Simulation summary

GeSi7 (Pm), -2.4% uniaxial strain along [001]
functional: DFT (r2SCAN)
minimum optical phonon frequency ω<sub>min</sub> at the Γ point (imaginary modes negative): 88.88 1/cm

As2TeS2 (P21/c)
functional: r2SCAN+rVV10
net magnetic moment μ: 0.00 μ_B/atom

Ba5Nb2O10 (Cmc21)
functional: DFT (r2SCAN)
net magnetic moment μ: 0.00 μ_B/atom

B19 MoPt
functional: DFT (PBEsol)
electrical resistivity at 300 K: 21.1 uOhm cm

Rb<sub>3</sub>CrS<sub>4</sub> (Fmm2)
functional: DFT (r2SCAN)
maximum local magnetic moment: 1.08 Bohr magnetons
magnetisation μ<sub>0M</sub>: 0.05 T
magnitude of the spin polarisation P at the Fermi energy: 100 %
E(lowest non-FM order) − E(FM): 7 meV per magnetic atom

Ba<sub>3</sub>AcGaSi<sub>7</sub> (P-6m2)
functional: DFT (r2SCAN)
net magnetic moment μ: 0.00 μ_B/atom

V<sub>2</sub>B<sub>2</sub>O<sub>5</sub> (P2<sub>1</sub>)
functional: r2SCAN+U
density: 3.72 g/cm^3

tetragonal barium carbodiimide
functional: hybrid DFT (HSE06)
total (electronic + ionic) dielectric constant: 12.8

Cr<sub>7</sub>O<sub>12</sub> (R3c)
functional: r2SCAN+U
density: 4.88 g/cm^3
DOS(E<sub>F</sub>): 0.079 per eV per atom

ScIn<sub>2</sub>GaO<sub>6</sub> (R3), -3.6% biaxial strain in the (0001) plane
functional: r2SCAN+D3(BJ)
theoretical band gap E<sub>g</sub>: 3.31 eV

TaSiAs (P4/nmm), Ge incorporated on the Si sublattice (Ge<sub>Si</sub>), under +1% of biaxial strain in the (001) plane, 1 in 8
functional: DFT (PBEsol)
density of states within about 0.4 eV of the Fermi energy: 0.250 states/eV per atom

EuGe (P21/c)
functional: DFT (PBE)
density: 7.16 g/cm^3
E<sub>hull</sub> (compound itself excluded from the hull): 94 meV/atom
cohesive energy per atom: 3.48 eV atom⁻¹
DOS(E<sub>F</sub>): 0.58 per eV per atom

Ti<sub>3</sub>HfCN<sub>3</sub> (P4mm)
functional: GFN1-xTB (tight binding)
remark: without LO-TO splitting
ω<sub>max</sub>(Γ): 557 1/cm

zinc-blende silver monoiodide
functional: DFT (PBEsol)
bulk modulus: 34 GPa
experimental value: bulk modulus = 24.3 GPa (cubic ZnS type, mean cation polyhedral modulus, equals crystal's by symmetry)

LiPrPtSn (F-43m)
functional: DFT (r2SCAN)
E<sub>form</sub>: -0.92 eV atom⁻¹

La2Au2SnAs (P-6m2), -2% biaxial strain in the (0001) plane
functional: CHGNet 0.3.0 (machine-learned potential)
E(ε) − E(0): 6.189 meV/atom
avg. in-plane stress (+ = tension): -2.021 GPa

RbO<sub>3</sub>Cl (R3m), on the lattice of RbO3Br
functional: DFT (r2SCAN)
elastic stiffness c33: 19.87 GPa
elastic stiffness c44: 11.38 GPa
Hill-averaged Poisson ratio: 0.249
polycrystalline longitudinal sound velocity: 3.090 km/s
shear sound speed (polycrystalline): 1.787 km/s
Debye temperature Θ<sub>D</sub> from the average sound velocity: 226.0 K

MgAgAs-type ErNiSb
functional: DFT (r2SCAN)
density: 9.38 g/cm^3
E<sub>hull</sub> (compound itself excluded from the hull): -118 meV/atom

Ce<sub>2</sub>Ni<sub>2</sub>Sn (Immm)
functional: DFT (r2SCAN)
atomic volume: 21.1 Å3/atom

Na6Ru3O10 (C2)
functional: DFT (r2SCAN)
E<sub>form</sub>: -1.50 eV atom⁻¹

NbNiAs<sub>2</sub> (Pnma)
functional: DFT (r2SCAN)
Ni d-band mismatch vs. Cu (occupied states): 0.58 eV

SbS<sub>3</sub>F<sub>5</sub> (C2)
functional: r2SCAN+D4
theoretical band gap E<sub>g</sub>: 0.63 eV

Y<sub>5</sub>Ga<sub>3</sub> (P6<sub>3</sub>/mcm)
functional: DFT (r2SCAN)
maximum local magnetic moment: 0.08 Bohr magnetons
magnetisation μ<sub>0M</sub>: 0.05 T
magnitude of the spin polarisation P at the Fermi energy: 0.0 %
E(lowest non-FM order) − E(FM): 16 meV per magnetic atom

Lu<sub>4</sub>BiO<sub>4</sub>Br (P-1)
functional: hybrid DFT (HSE06)
theoretical E<sub>g</sub> (direct): 1.91 eV

HfPtSi (F-43m)
functional: PET-OMat-S (machine-learned potential)
minimum optical phonon frequency ω<sub>min</sub> at the Γ point (imaginary modes negative): 178.3 1/cm
mean κ<sub>lat</sub> (T = 300 K): 22.84 W/mK
directionally averaged lattice thermal conductivity at room temperature without isotope scattering: 23.47 W/mK

SnO (Cmce)
functional: optB86b-vdW
density: 6.28 g/cm^3
E<sub>hull</sub> (compound itself excluded from the hull): 120 meV/atom
experimental value: SnO (tetragonal, P4/nmm): density = 6.446 g/cm³ (273 K)

MgBe<sub>2</sub>As<sub>2</sub> (P-3m1)
functional: DFT (r2SCAN)
density: 4.02 g/cm^3
E<sub>hull</sub> (compound itself excluded from the hull): -64 meV/atom
cohesive energy per atom: 3.45 eV atom⁻¹

Ti6CO2 (P-31m)
functional: DFT (PBEsol)
logarithmic average phonon frequency ω<sub>log</sub>: 24.9 meV
London magnetic penetration depth of the defect-free crystal: 94 nm
clean-limit coherence length: 14 nm
superconducting gap variation over the Fermi surface: 19 %
λ⟨ω²⟩: 816 meV²

Heusler Ni<sub>2</sub>ZrAl
functional: DFT (r2SCAN)
net magnetic moment μ: 0.00 μ_B/atom

RbAgBi<sub>2</sub>Se<sub>4</sub> (R3m)
functional: r2SCAN+rVV10
atomic volume: 29.5 Å3/atom

rutile-type silicon(IV) oxide, +1% uniaxial strain along [100]
functional: DFT (PBEsol)
lattice parameter c: 2.671 Å
density: 4.238 g/cm^3
average nearest-neighbor distance: 1.763 Å
min. Si–1NN distance: 1.763 Å
maximum first-shell bond length around silicon: 1.819 Å
⟨ε<sub>⊥</sub>⟩: -0.274 %
experimental value: unstrained SiO2 (stishovite, P42/mnm): a = 4.18, c = 2.667 Å, density = 4.29 g/cm³ (from X-ray cell)

Cu5FeS4 (P-42m)
functional: DFT (r2SCAN)
maximum local magnetic moment: 3.35 Bohr magnetons
magnetisation μ<sub>0M</sub>: 0.00 T
E(lowest non-FM order) − E(FM): -82 meV per magnetic atom